ThPd3 (space group Pm-3m) (temperature: 300) was studied in Boltzmann equation in r²SCAN, where its mean relative spectral width of the phonon modes at 300 K from Boltzmann transport theory at the r²SCAN level equals 1.22 % and its coherence fraction κ_C/(κ_P + κ_C) at 300 K from r2SCAN BTE calculations equals 1.48 %.

ordered TlIn0.5Ga0.5Te2 (space group C2/c) was studied in Boltzmann equation in r²SCAN+rVV10, where its mean relative spectral width of the phonon modes at 300 K from Boltzmann transport theory at the r²SCAN level equals 13.99 %.